Simulation summary

Formula  Symmetry  Case  Method  Remark  Result
orthorhombic intermetallic HfPt2Cu  Pmmn  -  r2SCAN  -  average Bader volume of Hf 11.8 Å3; average Bader volume of Pt 19.2 Å3; average Bader volume of Cu 11.7 Å3
rhombohedral LiAgPb2I6 (lithium silver lead iodide)  R3  -  SCAN  -  average electron effective mass 0.65 m₀
rhombohedral K3B6O10Br  R3m  Br self-interstitial (Br_i)  r2SCAN with HSE06 band edges  -  trap level E_t − E_v (+/0) 2.02 eV; donor ionization energy (+/0) 4.63 eV; acceptor ionization energy (0/−) 2.96 eV; trap depth E_c − E_t (0/−) 3.69 eV
tetragonal CrGeO4  I41md  -  r2SCAN+U, Reuss's bound at 300 K  -  Reuss-averaged bulk modulus at 300 K from r2SCAN with a Hubbard U correction 240.2 GPa
Cs3BaHg2Cl9  P-3m1  -  r2SCAN+rVV10  -  NN Hg–Cl separation 2.62 angstrom; NN Ba–Cl separation 2.95 angstrom; NN Cs–Cl separation 3.63 angstrom
rhombohedral Mn4Co8Ga3Si (manganese cobalt gallium silicide)  R-3m  -  r2SCAN  -  plasma energy ħω_p 2.76 eV; r.m.s. Fermi speed 2.53 ×10⁵ m/s; ρ_0 × λ 18.7 ×10⁻¹⁶ Ω m²; smallest principal plasma frequency 2.62 eV; max. plasma freq. 2.82 eV; ρλ product along the best axis 17.7 ×10⁻¹⁶ Ω m²
orthorhombic Sr2MgBiSb (strontium magnesium bismuth antimonide)  Cmc21  O at the Bi position (O_Bi), at the allowed chemical potentials that minimize its formation energy  r2SCAN+rVV10 with HSE06 band edges  -  defect formation enthalpy with the Fermi energy at midgap 2.20 eV
TlHgAuS2  P2/c  -  r2SCAN+rVV10  -  average electron effective mass 0.33 m₀
K2In2GeO6  C2/m  -  HSE06  -  calculated E_g^dir 4.05 eV; calculated SOC-corrected band gap 3.94 eV
trigonal BaZnO2 (barium zinc oxide)  P3121  Ba self-interstitial (Ba_i)  r2SCAN with HSE06 band edges  further charges may be stable  trap level E_t − E_v (2+/+) 3.83 eV; trap depth E_c − E_t (2+/+) 0.11 eV; donor ionization energy (+/0) 0.03 eV
rhombohedral Zn5STe4  R3m  -  PBEsol  -  lowest ω_opt(Γ) (< 0 if imaginary) 30.60 cm⁻¹; κ_l,avg (300 K) 6.561 W/(m·K); lattice contribution to the thermal conductivity normal to the c axis at 300 K 6.805 W/(m·K); isotopically pure lattice thermal conductivity κ_pure at 300 K, averaged over x, y and z 6.711 W/(m·K)
monoclinic BaSn5Te6 (barium tin telluride)  C2/m  -  r2SCAN+rVV10  -  atomic volume 33.8 A^3/atom
tetragonal intermetallic La2RhZn7  P-4m2  -  r2SCAN  -  imaginary part of the dielectric constant due to interband transitions at 3 eV 9.6; imaginary part of the dielectric constant due to interband transitions at 5 eV 7.3
monoclinic Cd2Ge2AsP3  C2  -  HSE06 + spin-orbit coupling  -  Seebeck coefficient along the most conductive principal axis at 900 K without doping -424 uV/K; intrinsic Seebeck coefficient along the second most conductive axis at 900 K -457 uV/K; undoped Seebeck coefficient along the third-best conducting direction at 900 K -487 uV/K
orthorhombic LaPd3Si (lanthanum palladium silicide)  Imma  -  r2SCAN  -  La 5d partial density of states at the Fermi level per eV per La atom 0.58; La 4f partial density of states at the Fermi level per eV per La atom 0.054; Pd 4d partial density of states at the Fermi level per eV per Pd atom 0.23; Si 3p partial density of states at the Fermi level per eV per Si atom 0.64
trigonal Sn3Ge2S10  P-3m1  ε_biax = -0.8% in the (0001) plane  r2SCAN+rVV10  -  strain component in the direction normal to (0001) 0.592 %